With r2SCAN+rVV10, we obtain for Cd4TeSe2S [I-42m, #121] (remark: without LO-TO splitting) a highest Γ-point phonon frequency of 269 cm⁻¹.

Calculations on the (10-11) surface of NiAs-type TiAs [P63/mmc, #194] with r2SCAN+rVV10 yield a surface energy of 1.75 J m-2.

With r2SCAN+rVV10, we obtain for In3AlSb2As2 [P2221, #17] a mass density of 5.34 g/cm^3, an energy relative to the most stable decomposition products of 45 meV atom⁻¹ and a cohesive energy per atom of 3.22 eV per atom.

With r2SCAN meta-GGA, we obtain for Ag2NiTi2S6 [P-31m, #162] a B/G of 3.69, a longitudinal sound velocity of 4.52 km s⁻¹, a transverse elastic wave velocity v_t of 2.02 km s⁻¹, an average sound velocity of 2.28 km s⁻¹, a θ_D of 256 K and a minimum lattice thermal conductivity κ_min of 0.68 W/(m K).

Calculations on K2Hg2(SO3)Cl4 [P21/m] with r2SCAN meta-GGA yield an energy above the hull (EAH) of 36 meV atom⁻¹, a cohesive energy per atom of 3.03 eV per atom, a mass density of 4.21 g/cm^3 and a DFT+SOC formation energy of -1.419 eV per atom.

With HSE06 hybrid DFT, we obtain for the (001) surface of double perovskite Ca2MnWO6 (a half-occupied layer of Ca termination above O, O, O, MnW, O, O, O, 2 Ca and O, from the bulk band edges) a surface ionisation energy of 3.83 eV.

With r2SCAN+SOC, we obtain for BiMn2Se4 [Cmcm] a spin contribution to the magnetization of 0.66 T.

With HSE06 hybrid DFT, we obtain for USb2O6 [C2/m, #12] a computed minimum direct band gap of 2.60 eV, a computed band gap in the presence of spin-orbit coupling of 2.45 eV and a computed smallest same-k valence-to-conduction gap with SOC of 2.45 eV.